According to r2SCAN with HSE06 band edges, a nitrogen atom occupying an oxygen lattice site (N_O) in MgSrBaSi₂O₇ (space group P2₁, no. 4) (on the 2a site, fractional coordinates 0.35, 0.33, 0.74) has a zero phonon line (electron capture at charge 0) of 3.73 eV, a relaxation energy (electron capture at charge 0) of 1.19 eV, a mean phonon energy (electron capture at charge 0) of 81 meV, a lower bound on the Huang Rhys factor (electron capture at charge 0) of 14.8, a classical barrier to nonradiative capture (electron capture at charge 0) of 1.35 eV and an emission peak if radiative (electron capture at charge 0) of 2.54 eV. According to r2SCAN with HSE06 band edges, F on O's site in ErMoO4Cl (space group C2/m) (site 8j at 0.2 0.31 0.15) has a zero phonon line (hole capture at charge 0) of 2.64 eV, a relaxation energy (hole capture at charge 0) of 1.52 eV, a mean phonon energy (hole capture at charge 0) of 57 meV, a classical barrier to nonradiative capture (hole capture at charge 0) of 0.21 eV, an emission peak if radiative (hole capture at charge 0) of 1.12 eV and an emission width at 300 K (hole capture at charge 0) of 0.77 eV. At the r2SCAN with HSE06 band edges level, an aluminum atom occupying a carbon lattice site (Al_C) in 21R-silicon carbide (on the 3a site, fractional coordinates 0, 0, 0.27) (remark: further charges may be stable) shows a zero phonon line (hole capture at charge -1) of 2.35 eV, a relaxation energy (hole capture at charge -1) of 0.31 eV, a mean phonon energy (hole capture at charge -1) of 91 meV, a lower bound on the Huang Rhys factor (hole capture at charge -1) of 3.4, a classical barrier to nonradiative capture (hole capture at charge -1) of 3.39 eV and an emission peak if radiative (hole capture at charge -1) of 2.04 eV. According to r2SCAN with HSE06 band edges, a missing magnesium atom (V_Mg) in enstatite (magnesium metasilicate) (Wyckoff site 8c, atomic coordinates 0.14, 0.12, 0.51) has a zero phonon line (electron capture at charge -1) of 3.84 eV, a relaxation energy (electron capture at charge -1) of 1.45 eV, a mean phonon energy (electron capture at charge -1) of 87 meV, a lower bound on the Huang Rhys factor (electron capture at charge -1) of 16.6, a classical barrier to nonradiative capture (electron capture at charge -1) of 0.98 eV and an emission peak if radiative (electron capture at charge -1) of 2.39 eV.